1. BaSb2Sc2 (#139): r²SCAN+rVV10 mean Bader charge on barium atoms 1.33 e, mean Bader charge on scandium atoms 1.32 e, mean Bader charge on antimony atoms -1.98 e
2. GePdRh (#62): DFT (r2SCAN) electronic density of states at the Fermi level N(EF) 0.47 per eV per atom
3. Au5Ni (#12): DFT (r2SCAN) mean atomic volume 16.4 Å³ per atom
4. GeNa8O6 (#185): DFT (r2SCAN) energy separation between the two highest valence bands 0.00 eV
5. bismuth zinc oxyborate (#32): DFT (r2SCAN) Fröhlich polaron constant α of conduction electrons 2.23, electron-polaron binding energy Eb 115 meV, m*_pol (electron) 0.75 mₑ, dimensionless Fröhlich hole–phonon coupling constant 7.51, average LO phonon energy 50 meV
6. Ca2O6TiW (#14): r²SCAN+U computed band gap in the presence of spin-orbit coupling 0.86 eV
7. Fe3GaPb2 (#191): BEEF-vdW average DOS within approximately ±0.4 eV of the Fermi level 0.622 states/eV per atom, maximum site-projected spin moment 2.260 μ_B
8. Cu4PdPt5 (101) surface (#123), film thickness 10.8 Å: hybrid DFT (HSE06) vacuum work function 4.95 eV
9. Cu2CdGeSe3S (Cm), holes: r²SCAN+SOC (remark: The undoped crystal's own electrons and holes change the coefficient by 10 μV/K or more up to 10¹⁹ per cm³ at 600 K and up to 10²⁰ at 900 K, and the second set's often at heavier doping and lower temperature too. Those values, of which some even have their sign reversed, hang on the gap, and on giving electrons and holes the same relaxation time. r2SCAN usually makes a gap too narrow. HSE06 gives these bands a gap of 0.97 eV) thermopower S with 1e+18 carriers/cm³ at 900 K -103 μV/K, thermopower S with 1e+19 carriers/cm³ at 900 K 68 μV/K, thermopower S with 1e+20 carriers/cm³ at 900 K 326 μV/K, thermopower S with 1e+21 carriers/cm³ at 900 K 167 μV/K
10. BaP2 (#14): HSE06+SOC intrinsic conductivity normalised by the relaxation time τ at 600 K 0.00011 ×10¹⁸ per Ω m s, intrinsic conductivity normalised by the relaxation time τ at 900 K 0.0078 ×10¹⁸ per Ω m s
11. GeI3 (#148), at a pressure of 2 GPa: rev-vdW-DF2 mean atomic volume 36.4 Å³ per atom
12. FeMn3Si4 (#146): DFT (r2SCAN) net spin moment 0.90 μB/atom
13. BH4In (#63): DFT (r2SCAN) first-step weight loss due to H2 release 2.33 %
14. alpha-rubidium azide: HISS+SOC computed VBM–CBM gap 6.07 eV
15. indium orthoniobate (#13), O vacancy defect (Vac_O), at (x, y, z) = (0.24, 0.12, 0.6), Wyckoff 4g: r²SCAN with HSE06 band edges (remark: further charges may be stable) number of unpaired electrons in the +2 charge state 0.00, number of unpaired electrons in the 0 charge state 0.00, number of unpaired electrons in the -1 charge state 1
16. CoLaPdSb2 (#129): DFT (r2SCAN) (remark: metallic, and in good metals electrons carry most of the heat) ratio of bulk to shear moduli (K/G) 2.56, longitudinal wave velocity 4.38 km/s, transverse sound velocity 2.22 km/s, mean sound velocity vm 2.49 km/s, T_Debye 268 K, minimum lattice thermal conductivity κ_min 0.64 W m-1 K-1
17. PdPtCuSn (F-43m): DFT (r2SCAN) PDOS(EF) of palladium 4d orbitals per eV per atom of Pd 0.27, PDOS(EF) of platinum 5d orbitals per eV per atom of Pt 0.31, PDOS(EF) of copper 3d orbitals per eV per atom of Cu 0.12, PDOS(EF) of tin 5s orbitals per eV per atom of Sn 0.074, PDOS(EF) of tin 5p orbitals per eV per atom of Sn 0.43
18. C3Cr2Ta4 (#156): DFT (r2SCAN) lattice constant a 3.043 Å, c-axis lattice parameter 14.00 Å
19. Ge7Sn (#44), Si at the Ge position (Si_Ge) (site 7 of 7), substituted fraction x = 1/28: hybrid DFT (HSE06) average DOS within approximately ±0.4 eV of the Fermi level 0.031 states/eV per atom
20. B4PSb3 (#160): hybrid DFT (HSE06) mean atomic volume 16.3 Å³ per atom
21. InPSbSr2 (#11): r²SCAN+rVV10 unscreened free-electron (Drude) plasma energy 1.92 eV, minimum unscreened plasma energy over polarizations 1.53 eV, lowest volume plasmon energy Ep 11.80 eV, solar absorptivity of the opaque material 68 %, T_vis of a 10 nm film 47 %, spectral width of the hyperbolic regime 0.00 eV
22. Ge3La6Se14 (#143): r²SCAN+rVV10 energy above the ground-state hull 0.0 meV/atom, cohesive energy of the solid 4.94 eV per atom, mass per unit volume 5.83 g/cc
23. EuKO8W2 (#15): DFT (r2SCAN) elastic modulus c11 123 GPa, elastic modulus c12 55.1 GPa, elastic modulus c13 70.7 GPa, elastic modulus c22 155 GPa, elastic modulus c23 81.9 GPa, elastic modulus c33 156 GPa
24. S4SeSr5 (#12), Sr vacancy defect (Vac_Sr), position 2a, x/a = 0, y/b = 0, z/c = 0: r²SCAN+rVV10 with HSE06 band edges zero-phonon line for electron capture in charge state -1 2.42 eV, relaxation energy for electron capture in charge state -1 0.47 eV, mean phonon energy ħω for electron capture at q = -1 22 meV, lower limit on the Huang–Rhys factor for electron capture by a center of charge -1 21.2, classical barrier height Eb for radiationless electron capture at defect charge -1 2.01 eV, photoluminescence peak energy for radiative recombination of a conduction-band electron with the defect in charge state -1 1.94 eV